First-principles data

* YMg2CBi [P4/mmm, no. 123]: r2SCAN meta-GGA resistivity times mean free path along worst axis 108 ×10⁻¹⁶ Ω m²
* ScZnSi [P63/mmc]: r2SCAN meta-GGA resistivity times mean free path along worst axis 17.7 ×10⁻¹⁶ Ω m²
* FeTi6N4 [Cmcm]: r2SCAN meta-GGA resistivity times mean free path along worst axis 21.9 ×10⁻¹⁶ Ω m²
* Sc8P4Se3 [C2/m]: r2SCAN meta-GGA resistivity times mean free path along worst axis 29.3 ×10⁻¹⁶ Ω m²
* β-NbH: r2SCAN meta-GGA resistivity times mean free path along worst axis 12.7 ×10⁻¹⁶ Ω m²
* U2PS [R-3m, no. 166]: r2SCAN meta-GGA resistivity times mean free path along worst axis 16.3 ×10⁻¹⁶ Ω m², spin polarisation of current -55 %
* ZnAl5 [Amm2, no. 38]: r2SCAN meta-GGA resistivity times mean free path along worst axis 6.45 ×10⁻¹⁶ Ω m²
* CaPt2In7 [I4/mmm, no. 139]: r2SCAN meta-GGA resistivity times mean free path along worst axis 17.4 ×10⁻¹⁶ Ω m²
* Lu5Si3B [P63/mcm]: r2SCAN meta-GGA resistivity times mean free path along worst axis 36.3 ×10⁻¹⁶ Ω m²
* BiGe5Te4 [I4/mmm, no. 139]: r²SCAN+rVV10 resistivity times mean free path along worst axis 32.6 ×10⁻¹⁶ Ω m²
* CaYBi [I4/mmm, no. 139]: r²SCAN+rVV10 resistivity times mean free path along worst axis 151 ×10⁻¹⁶ Ω m², spin polarisation of current 49 %
* Sc3AsTe2 [C2/c, no. 15]: r2SCAN meta-GGA resistivity times mean free path along worst axis 31.9 ×10⁻¹⁶ Ω m²